Calculated properties

Compound; Space group; Theory; Result
Gd₃(BO₃)₂F₃; C2/c, #15; r2SCAN meta-GGA; "isochoric heat capacity (50 K) 43 J/(mol K); isochoric heat capacity (100 K) 115 J/(mol K); isochoric heat capacity (200 K) 204 J/(mol K); isochoric heat capacity (298 K) 249 J/(mol K); isochoric heat capacity (600 K) 309 J/(mol K); isochoric heat capacity (1000 K) 333 J/(mol K)"
La₃Mg₃IrPd₂; P6̄2m, #189; r2SCAN meta-GGA; "energy above hull 19 meV/atom; cohesive energy 4.23 eV/atom; states at Fermi level 0.68 per eV per atom; unenhanced Sommerfeld coefficient 14.40 mJ/(mol K²); density 6.98 g/cm³; formation energy with spin-orbit coupling -0.639 eV/atom"
Cd₂OS; Cm, #8; r2SCAN meta-GGA; "vibrational entropy (50 K) 23.6 J/(mol K); vibrational entropy (100 K) 53.2 J/(mol K); vibrational entropy (200 K) 99.6 J/(mol K); vibrational entropy (298 K) 133.6 J/(mol K); vibrational entropy (600 K) 199.2 J/(mol K); vibrational entropy (1000 K) 249.2 J/(mol K)"
Hf3NiIr2GaAl2; Amm2; r2SCAN meta-GGA; "energy above hull 10 meV/atom; cohesive energy 6.23 eV/atom; states at Fermi level 0.27 per eV per atom; unenhanced Sommerfeld coefficient 5.76 mJ/(mol K²); density 12.43 g/cm³; formation energy with spin-orbit coupling -0.896 eV/atom"